{"compound": "TiCo2Ge", "space_group": "Fm-3m, #225", "method": "SOGGA", "theoretical electronic band gap [eV]": 0.00}
{"compound": "P4/nmm LaOF(101) on P-3m1 CaZn2P2(0001)", "method": "r2SCAN+rVV10", "work of separation (WoS) [J/m^2]": 1.18, "shortest distance across the interface [angstrom]": 2.00, "interfacial dipole [eV]": -1.35}
{"compound": "BiCdO2At", "space_group": "P21/m", "method": "r2SCAN+rVV10", "me* [m_0]": 0.46}
{"compound": "SrNi2GeP", "space_group": "I4mm", "method": "r²SCAN", "EFG tensor eigenvalue Vzz for P [×10²¹ V/m²]": 5.25, "asymmetry parameter of the electric field gradient at P": 0.00}
{"compound": "chalcopyrite copper gallium disulfide", "system": "positive charge carriers (holes)", "method": "PBEsol on HSE06 bands with spin–orbit coupling", "highest phonon energy ħω_max [meV]": 48}
{"compound": "Ba2PaSb3", "space_group": "C2/m, #12", "method": "r2SCAN+rVV10", "hole effective mass along [10−1] [m_0]": 1.1, "hole effective mass along [101] [m_0]": 1.6, "mh* along b [m_0]": 2.4}
{"compound": "Y4Ga4O11", "space_group": "P1, #1", "method": "r²SCAN", "LTC in the direction of easiest heat flow at room temperature from the phonon Boltzmann equation at the r2SCAN level [W/m·K]": 3.49}
{"compound": "a-(Ta2O5)0.818(TiO2)0.182", "method": "r2SCAN+rVV10", "remark": "a learned potential made the glass; this method failed its lab check; its conductivities tend to be low", "thermal conductivity (Allen-Feldman, 300 K) [W/m·K]": 0.674, "heat diffusivity at room temperature [mm²/s]": 0.306}